Calculated properties

Compound	Symmetry	Method	Remark	Magnetic moment [μB per formula unit]
Nb₅Ga₂₃BePO₄₈	Cm	DFT-r2SCAN	the magnetic order is undecided	1.00